Computed values

Calculations on La1 O11 Sr2 Ta3 (space group #71) with r²SCAN yield a unit-cell volume (34 atoms) of 487.2 Å³. Calculations on ε-Co (space group #213) with r²SCAN yield a volume of the unit cell of 218.1 Å³, a number of atoms in the cell of 20 and a volume per atom of 10.91 Å³.